formula & symmetry & functional & result \\
\hline
hafnium tin carbide (Hf$_3$SnC$_2$) & P6$_3$/mmc & r2SCAN & magnetization M 0.00 Bohr magnetons per atom \\
Zr$_5$Rh$_3$ intermetallic & P6$_3$/mcm & r2SCAN & mean Bader charge on zirconium atoms 1.26 e; mean Bader charge on rhodium atoms -2.10 e \\